DFT results

| compound | symmetry | theory | remark | result |
|---|---|---|---|---|
| WAlGe | No. 107 | PET-OMat-S (machine-learned potential) | - | unit cell volume 92.14 Å³; number of atoms in the cell 6 |
| BaLaBi | I4/mmm | r²SCAN | - | unit cell volume 484.1 Å³; number of atoms in the cell 12; volume per atom 40.34 Å³ |
| BaAsF | No. 63 | r²SCAN | - | unit cell volume (Z = 4) 288.2 Å³ |
| Pb4S2SeTe | No. 99 | r²SCAN | - | unit cell volume 239.7 Å³; number of formula units Z 1 |
| PuBi | Fm-3m | r²SCAN | not the ground state | unit cell volume (8 atoms) 271.0 Å³ |
| Ni2GeSi | No. 26 | PET-OMat-S (machine-learned potential) | - | unit cell volume 103.1 Å³; number of formula units Z 2 |
| MgSb(AsF3)(BF4)2F3 | R3 | rev-vdW-DF2 | - | unit cell volume (hexagonal axes) 772.4 Å³; number of atoms in the cell 57 |
| Na2Ta3Se6 | No. 189 | GGA-PBE | - | unit cell volume 247.2 Å³; number of formula units Z 1; volume per atom 22.47 Å³ |
| MgZnSe2 | P3m1 | SevenNet-l3i5 (machine-learned potential) | - | unit cell volume (4 atoms) 101.7 Å³; volume per atom 25.43 Å³ |
| Ru4Co5Ni | P-6m2 | GGA-PBEsol | - | unit cell volume 117.5 Å³; number of atoms in the cell 10; volume per atom 11.75 Å³ |
| protoenstatite (MgSiO3) | - | SCAN | - | unit cell volume (40 atoms) 424.8 Å³ |
| Sn3STe2 | No. 8 | PET-OMat-S (machine-learned potential) | - | unit cell volume (Z = 2) 365.7 Å³ |
| beta-Zn2V2O7 | No. 12 | HSE | - | unit cell volume 276.4 Å³; number of atoms in the cell 22; volume per atom 12.56 Å³ |
| VPb2 | No. 70 | r²SCAN | - | unit cell volume 1068 Å³; number of atoms in the cell 48 |
| Lu3SbO6 | No. 146 | r²SCAN+rVV10 | - | unit cell volume (hexagonal axes, Z = 3) 413.7 Å³ |
| CdO | No. 223 | r²SCAN | - | unit cell volume (12 atoms) 243.5 Å³ |
| Zn4SeS2Te | No. 8 | HSE | - | unit cell volume 366.8 Å³; number of atoms in the cell 16 |
| Cd5S2SeTe2 | No. 160 | MACE-MPA-0 (machine-learned potential) | - | unit cell volume (hexagonal axes) 935.5 Å³; number of atoms in the cell 30 |
| WMoBSi | P3m1 | r²SCAN | - | unit cell volume 51.87 Å³; number of formula units Z 1 |
| Bi2Sb3GaTe9 | No. 8 | rVV10 | - | unit cell volume (30 atoms) 1024 Å³ |
| PbSi3 | No. 160 | GGA-PBEsol | - | unit cell volume (hexagonal axes) 291.4 Å³; number of atoms in the cell 12; volume per atom 24.28 Å³ |
| MnO | No. 119 | r²SCAN | - | unit cell volume 51.12 Å³; number of atoms in the cell 4 |
| Mn2GeSiAs4 | No. 82 | BEEF-vdW | not the ground state | unit cell volume 385.7 Å³; number of formula units Z 2 |
| PdCo3 | No. 187 | GGA-PBE | - | unit cell volume (Z = 1) 48.69 Å³ |
| Au2TiAl | No. 225 | r²SCAN | - | unit cell volume (16 atoms) 263.5 Å³; volume per atom 16.47 Å³ |
| MgCd4SeTe4 | No. 44 | HISS | - | unit cell volume 660.6 Å³; number of formula units Z 2 |
| LiNiP2 | No. 14 | GGA-PBE | - | unit cell volume (Z = 4) 225.6 Å³ |
| CoGeTe | Pbca | r²SCAN+rVV10 | - | unit cell volume 421.0 Å³; number of atoms in the cell 24 |
| Rb2SeOF4 | No. 63 | r²SCAN | - | unit cell volume 579.8 Å³; number of formula units Z 4 |
| CdHg4SeTe4 | Imm2 | GGA-PBEsol | - | unit cell volume 663.4 Å³; number of formula units Z 2; volume per atom 33.17 Å³ |
| TaSiC2 | No. 160 | PET-OMAD-S (machine-learned potential) | - | unit cell volume (hexagonal axes, 12 atoms) 146.3 Å³ |
| ScRu3Au | No. 164 | r²SCAN | - | unit cell volume 160.0 Å³; number of formula units Z 2 |